Computed values

According to r²SCAN+rVV10, Cs2Na2PuS4 (space group C2/m) has a distance to the convex hull of 35 meV per atom, a cohesion energy of 3.73 eV per atom, a theoretical density of 4.45 g/cc and a formation energy with SOC of -1.540 eV per atom.

At the r²SCAN level, intermetallic Y<sub>8</sub>IrGa<sub>2</sub> (space group C2/m) shows a bulk modulus B<sub>0</sub> of 58 GPa.

According to r²SCAN, tungsten technetium selenide (WTc<sub>2</sub>Se<sub>4</sub>) (space group P1) has a mean atomic volume of 22 Å³/atom.

According to PET-OMat-S (machine-learned potential), Cu2InSbO6 (space group R3) has a lowest optical phonon frequency at Γ (imaginary shown as negative) of 75.31 1/cm.

According to r²SCAN+rVV10, Rb2SiAs2 (space group Ibam) has a principal component of the electric field gradient at the arsenic site of -16.5 ×10²¹ V/m², a (V<sub>xx</sub> − V<sub>yy</sub>)/V<sub>zz</sub> at the As site of 0.93, a size of the As NMR quadrupolar coupling C<sub>Q</sub> of 124 MHz and a highest pure quadrupole resonance frequency of arsenic of 70.4 MHz.

At the r²SCAN level, the 155Gd Mössbauer spectrum of gadolinium palladium phosphide (Gd<sub>3</sub>Pd<sub>7</sub>P<sub>4</sub>) (space group C2/m) shows a mean IS (vs. SmPd<sub>3</sub> source) of 0.50 mm/s.

According to r²SCAN, intermetallic TiFeIr<sub>4</sub>Zn<sub>2</sub> (space group P4/mmm) has a formation energy per atom of -0.5 eV per atom.

At the r²SCAN+rVV10 level, BS<sub>2</sub> (space group P2<sub>1</sub>/c) shows a B RMS displacement per axis at 0 K of 0.065 angstrom and a S RMS displacement per axis at 0 K of 0.062 angstrom.

According to r²SCAN+U, lanthanum zinc oxide (La<sub>2</sub>ZnO<sub>4</sub>) (space group P4<sub>2</sub>/ncm) has a magnetization M of 0.0 μB per atom.

At the PBEsol on HSE06 bands with spin–orbit coupling level, free carriers (electrons) in 2H-WS<sub>2</sub> shows a charge-carrier drift mobility μ at a temperature of 300 K of 200 cm² V⁻¹ s⁻¹, a weighted carrier mobility at 300 K of 470 cm² V⁻¹ s⁻¹, a diffusion coefficient D at 300 K of 5.2 cm²/s, a momentum relaxation time at 300 K of 63 fs, an acoustic phonon contribution to resistivity (to the nearest 5%) of 25 and a conductivity mass (300 K) of 0.56 m_e.

At the r²SCAN level, scandium cobalt arsenide (ScCo<sub>6</sub>As<sub>4</sub>) (space group P-6m2) shows a rigidity modulus of 83.6 GPa, a Young's modulus of 214 GPa, a ν of 0.28, a theoretical density of 8.17 g/cc, a hydrostatic bulk modulus of 162 GPa and a universal anisotropy factor A<sub>U</sub> of 0.03.

According to r²SCAN+rVV10, cesium potassium indium arsenide (CsK<sub>2</sub>InAs<sub>2</sub>) (space group Ibam) has a formation energy per atom of -0.6 eV per atom.

According to r²SCAN shifted to the HSE06 gap, lanthanum silver oxide (LaAgO<sub>2</sub>) (space group R-3m) has a direct-transition absorption onset at α = 1 × 10⁴ cm⁻¹ of 4.28 eV, a calculated blueshift of the absorption onset from the bandgap of 0.05 eV, a direct-transition absorption onset at α = 10 × 10⁴ cm⁻¹ of 4.36 eV, an absorption coefficient at 589 nm from direct transitions of 0.00 per μm and a maximum theoretical PV efficiency for a 0.5-micrometer-thick absorber (direct absorption only) of 0.0 %.

At the r²SCAN level, intermetallic ZrNiIn<sub>5</sub> (space group P4/mmm) shows an occupation n_4d per Zr atom of 3.3, a Zr 4d-band center vs. E<sub>F</sub> (occupied states) of -2.36 eV, an occupation n_3d per Ni atom of 8.9, a Ni 3d-band center vs. E<sub>F</sub> (occupied states) of -2.23 eV, an occupation n_5s per In atom of 1.1 and an In 5s-band center vs. E<sub>F</sub> (occupied states) of -6.29 eV.

According to r²SCAN, yttrium iron cobalt silicide (Y<sub>2</sub>Fe<sub>3</sub>CoSi<sub>4</sub>) (space group P-4m2) has a mean Co spin magnetic moment including the spin polarization it induces of 0.32 Bohr magnetons.

According to r²SCAN+rVV10, K2GeTe3 (space group P-1) has a distance to the convex hull of 22 meV per atom, a cohesion energy of 2.97 eV per atom, a theoretical density of 3.96 g/cc and a formation energy with SOC of -0.734 eV per atom.

According to r²SCAN, intermetallic Ba<sub>2</sub>Mg<sub>6</sub>ZnIn (space group R-3m) (remark: metallic, and in good metals electrons carry most of the heat) has a Pugh's ratio B/G of 1.49, a longitudinal sound velocity of 4.15 km s⁻¹, a shear wave velocity of 2.47 km s⁻¹, an average acoustic velocity of 2.73 km s⁻¹, a Debye temperature T<sub>D</sub> of 262 K and a κ<sub>L</sub>,min of 0.52 W/m-K.

According to HSE, lanthanum aluminum bromide (LaAlBr<sub>6</sub>) (space group Fm-3m) has a lowest optical phonon frequency at Γ (imaginary shown as negative) of -32.13 1/cm.

According to r²SCAN, AgZnAl4 (space group C2/m) has a rigidity modulus of 39.1 GPa, a Young's modulus of 103 GPa, a ν of 0.32, a theoretical density of 4.89 g/cc, a hydrostatic bulk modulus of 95.2 GPa and a universal anisotropy factor A<sub>U</sub> of 0.86.

According to r²SCAN, HgZnTi2O6 (space group R3) has a theoretical density of 6.92 g/cc, an energy above the lowest-energy combination of other phases of 80 meV per atom and a cohesion energy of 5.17 eV per atom.

According to r²SCAN, silver gallium sulfide (Ag<sub>2</sub>GaS<sub>3</sub>) (space group Cc) has an average Bader volume per Ag atom of 21.1 Å³, an average Bader volume per Ga atom of 12.7 Å³ and an average Bader volume per S atom of 25.6 Å³.

At the r²SCAN level, Cu15Nb2V3Se20 (space group P-42m) shows a distance to the convex hull of 0.0 meV per atom, a cohesion energy of 3.98 eV per atom and a theoretical density of 5.39 g/cc.

At the r²SCAN level, lithium zinc indium fluoride (LiZnInF<sub>6</sub>) (space group P4<sub>2</sub>nm) shows a hole effective mass in the ab plane of 2.4 m_e.

At the DFT-LDA level, TaGeSb (space group P4/nmm) shows a density of states within about 0.2 eV of the Fermi energy of 0.315 states/eV per atom.

At the r²SCAN level, platinum gold antimonide (PtAuSb) (space group C2/m) shows a ρλ along the worst axis of 20.8 ×10⁻¹⁶ Ω m².

At the r²SCAN level, a Li<sub>Au</sub> center in intermetallic ZrAuAl<sub>2</sub> (space group P4/mmm) (1 in 8) shows a unit-cell edge length a of 4.179 angstrom, a length of lattice vector c of 3.982 angstrom, an average distance from the impurity site to the 12 nearest atoms of 2.904 angstrom and a relative change in mean atomic volume of 0.003 %.

According to r²SCAN, Ho<sub>5</sub>Si<sub>3</sub>C (space group P6<sub>3</sub>/mcm) has a reflectance trough wavelength of 670 nm and a R at the reflectance dip of 41 %.

At the r²SCAN level, Ca2MgSbO6 (space group P21/c) shows a Ca 3d projected DOS at the Fermi level (states/eV per Ca atom) of 0.055, a Sb 5s projected DOS at the Fermi level (states/eV per Sb atom) of 0.003, a Sb 5p projected DOS at the Fermi level (states/eV per Sb atom) of 0.005 and an O 2p projected DOS at the Fermi level (states/eV per O atom) of 0.72.

At the MACE-MPA-0 (machine-learned potential) level, AgIn<sub>2</sub>PS<sub>2</sub> (space group I-4m2) shows a mean atomic volume of 26 Å³/atom.

At the GGA-PBEsol level, Ba<sub>5</sub>SrTe<sub>2</sub>Se<sub>4</sub> (space group C2/m) shows a formation energy per atom of -2.0 eV per atom.

At the r²SCAN level, ScNi2Sn (space group P63/mmc) shows a ħω_p (intraband, unscreened) of 3.29 eV, a smallest eigenvalue of the unscreened plasma frequency tensor of 2.26 eV, a lowest-energy plasmon of 13.95 eV, a percentage of solar radiation absorbed by an opaque slab of 51 %, a fraction of daylight transmitted by a 10-nm-thick film of 26 % and a width of the hyperbolic region of 0.18 eV.

At the r²SCAN level, a self-trapped electron in Ba2LaTaO6 (space group C2/m) shows a trapping energy of 0.09 eV, a level position below the CBM of 0.83 eV and a lattice deformation energy of 0.74 eV.